Computed values

Task: estimate the r2SCAN with HSE06 band edges result for Al$_\text{Zn}$ in wurtz-kesterite Ag$_{2}$ZnSiS$_{4}$ (in the growth limit that most favours this defect).
Answer: formation energy with the Fermi level at midgap 0.60 eV

Q: What does HSE12s give for Sr$_{2}$AlO$_{3}$H (I4mm) (under 6 GPa)?
A: The theoretical minimum direct band gap is 6.289 eV.

Task: estimate the DFT-PBEsol result for KLiSnS2 (C2/m).
Answer: average electron effective mass 0.31 mₑ

Q: What does r2SCAN+rVV10 give for Fm-3m LaH2(110) on Fm-3m TiC(100)?
A: The interface separation energy is 1.33 J/m^2, the closest atomic contact across the interface is 2.57 Å and the work function difference (film minus the substrate) is -2.86 eV.

Q: What does HSE06+SOC give for electrons in CaCu2O2 (I41/amd)?
A: The maximum PF/τ at 300 K is 2.2 ×10¹⁰ W/(m K² s), the maximum PF/τ at 600 K is 6.4 ×10¹⁰ W/(m K² s) and the maximum PF/τ at 900 K is 13 ×10¹⁰ W/(m K² s).

Q: What does DFT-r2SCAN give for TiMo$_{4}$Al (C2/m) (remark: metallic, and in good metals electrons carry most of the heat)?
A: The B/G is 2.51, the longitudinal speed of sound is 6.06 km/s, the transverse elastic wave velocity v$_{t}$ is 3.09 km/s, the v$_{m}$ is 3.46 km/s, the Debye temperature is 413 K and the κ$_{min}$ is 1.1 W m-1 K-1.

Q: What does r2SCAN+U give for SrFe$_{12}$O$_{19}$ (strontium hexaferrite) (P6$_{3}$/mmc)?
A: The band gap pressure coefficient is -19.7 meV/GPa, the theoretical ∂E$_{g}$/∂(ln V) is 3.58 eV, the d ln μ/d ln V of the magnetic moment μ is 0.10 and the B is 182 GPa.

Task: estimate the r2SCAN+rVV10 result for Fe2P-type barium chloride.
Answer: enthalpy of formation -3.0 eV per atom
When BaCl2 (Pnma) is measured, the formation enthalpy is -858.6 kJ/mol, or -2.966 eV/atom.